Q: What does r2SCAN meta-GGA give for RbAgF₃ [Pm3̄m]?
A: The volume of the conventional unit cell is 82.30 Å³ and the number of formula units Z is 1.

Task: estimate the DFT (PBEsol) result for GaLuO₃ [Imm2].
Answer: volume of the conventional unit cell 219.7 Å³ and number of atoms in the cell 20

Task: estimate the HSE06 hybrid DFT result for In3IrAu2 [P4/mmm].
Answer: volume of the conventional unit cell (6 atoms) 112.9 Å³

Q: What does DFT (PBEsol) give for Ba₄SnS₄F₄ [I4̄2m]?
A: The volume of the conventional unit cell is 633.9 Å³ and the number of atoms in the cell is 26.

Task: estimate the WC result for Na₂BaP₂ [I4/mmm].
Answer: volume of the conventional unit cell 244.8 Å³, number of atoms in the cell 10 and volume per atom 24.48 Å³

Q: What does r2SCAN meta-GGA give for Sc₂LiAl₂ [P4/mbm]?
A: The volume of the conventional unit cell is 202.6 Å³, the number of atoms in the cell is 10 and the volume per atom is 20.26 Å³.

Q: What does r2SCAN meta-GGA give for Y₂MgCu₂ [P4/mbm]?
A: The volume of the conventional unit cell (Z = 2) is 215.8 Å³.

Q: What does HSEsol give for defect chalcopyrite CdGa₂Se₄ [I4̄]?
A: The volume of the conventional unit cell (14 atoms) is 353.2 Å³.

Q: What does MACE-MPA-0 (machine-learned potential) give for Ir₂Ag₃Cu₂ [C2/m]?
A: The volume of the conventional unit cell is 214.4 Å³ and the number of atoms in the cell is 14.

Q: What does HSEsol give for WPtRh [I4mm]?
A: The volume of the conventional unit cell is 86.29 Å³ and the number of formula units Z is 2.

Task: estimate the r2SCAN meta-GGA result for SmNi₂B₂C [I4/mmm].
Answer: volume of the conventional unit cell 132.5 Å³ and number of formula units Z 2

Q: What does DFT-LDA give for NpAsS [P4/nmm]?
A: The volume of the conventional unit cell is 111.9 Å³ and the number of formula units Z is 2.

Q: What does DFT (PBE) give for LaNdO3 [P3m1]?
A: The volume of the conventional unit cell is 79.94 Å³ and the number of atoms in the cell is 5.

Q: What does Stillinger-Weber (force field) give for ZnHg3S4 [Amm2]?
A: The volume of the conventional unit cell is 413.6 Å³, the number of formula units Z is 2 and the volume per atom is 25.85 Å³.

Task: estimate the HSE06+D3(BJ) result for InGaSe₂I₂ [Cm].
Answer: volume of the conventional unit cell 374.7 Å³ and number of formula units Z 2

Task: estimate the r2SCAN+U result for tetragonal Sr₂MgWO₆.
Answer: volume of the conventional unit cell (Z = 2) 247.6 Å³